crystal & symmetry & theory & result & experiment \\
\hline
Rb10Cd3O8 & Cm & r2SCAN & ρ 4.70 g/cm³; cohesion energy 2.74 eV/atom & - \\
HfNbBe2B2 & P63/mmc & r2SCAN & ρ 8.12 g/cm³; cohesion energy 6.15 eV/atom; total density of states (TDOS) at E_F 0.24 per eV per atom & - \\
LiSrAs & P4/nmm & PBE & ρ 3.97 g/cm³; cohesion energy 3.09 eV/atom & - \\
KPtF6 & R-3 & r2SCAN & ρ 5.04 g/cm³; E_hull (compound itself excluded from the hull) -54 meV atom⁻¹; cohesion energy 3.41 eV/atom; total density of states (TDOS) at E_F 0.76 per eV per atom & - \\
PdGa & Pm-3m & r2SCAN & ρ 10.03 g/cm³; cohesion energy 4.03 eV/atom; total density of states (TDOS) at E_F 0.319 per eV per atom & - \\
Heusler Cu2TiIn & Fm-3m & r2SCAN & ρ 8.08 g/cm³; cohesion energy 3.87 eV/atom; total density of states (TDOS) at E_F 0.45 per eV per atom & - \\
Lu3(BO3)(CO3)3 & R3c & r2SCAN & ρ 5.39 g/cm³; cohesion energy 6.62 eV/atom & - \\
GdCd3 & P63/mmc & r2SCAN & ρ 8.68 g/cm³; E_hull (compound itself excluded from the hull) -10 meV atom⁻¹; cohesion energy 2.11 eV/atom; total density of states (TDOS) at E_F 0.45 per eV per atom & - \\
Cs2SnGe3O9 & P63/m & r2SCAN & ρ 5.09 g/cm³; E_hull (compound itself excluded from the hull) -40 meV atom⁻¹; cohesion energy 4.72 eV/atom & - \\
Ag6O(AsO4)2 & I4/mmm & r2SCAN & ρ 6.46 g/cm³; E_hull (compound itself excluded from the hull) 89 meV atom⁻¹; cohesion energy 3.48 eV/atom; total density of states (TDOS) at E_F 0.20 per eV per atom & - \\
VO & C2/m & r2SCAN+U & ρ 5.56 g/cm³; E_hull (compound itself excluded from the hull) 32 meV atom⁻¹ & VO (Fm-3m): density = 5.76 g/cm³ (288 to 298 K) \\
BaRh & Cmcm & r2SCAN & ρ 6.54 g/cm³; E_hull (compound itself excluded from the hull) 7 meV atom⁻¹; cohesion energy 3.94 eV/atom; total density of states (TDOS) at E_F 0.62 per eV per atom & - \\
TlSr2NiO5 & P4/mmm & r2SCAN & ρ 7.16 g/cm³; cohesion energy 4.62 eV/atom; total density of states (TDOS) at E_F 0.31 per eV per atom & - \\
BaAu2 & P6/mmm & r2SCAN+rVV10 & ρ 10.66 g/cm³; cohesion energy 4.06 eV/atom; total density of states (TDOS) at E_F 0.29 per eV per atom & - \\
Nb3C2N & P-3m1 & r2SCAN & ρ 7.90 g/cm³; E_hull (compound itself excluded from the hull) 69 meV atom⁻¹; cohesion energy 7.36 eV/atom; total density of states (TDOS) at E_F 0.38 per eV per atom & - \\
KAlTe2 & C2/c & r2SCAN & ρ 3.58 g/cm³; cohesion energy 3.19 eV/atom & - \\